Simulation summary

Calculations on C₆H₆GaIO₂ [#2] with rVV10 yield a lowest optical-branch frequency at the BZ center (negative for an imaginary mode) of 41.22 cm⁻¹. Calculations on AsB₅N₂P₂ [#119] with GFN1-xTB (tight binding) yield a lowest optical-branch frequency at the BZ center (negative for an imaginary mode) of 164.4 cm⁻¹. Calculations on Ag₃I₄Li [#121] (biaxially strained by +3% in the (001) plane) with r2SCAN yield a lowest optical-branch frequency at the BZ center (negative for an imaginary mode) of 26.24 cm⁻¹, an average high-frequency dielectric constant of 4.130, a directionally averaged long-wavelength refractive index of 2.032 and a Δn (n_e − n_o) of -0.045. Calculations on Pd₃Pt [#166] with PET-OMat-S (machine-learned potential) yield a lowest optical-branch frequency at the BZ center (negative for an imaginary mode) of 54.19 cm⁻¹.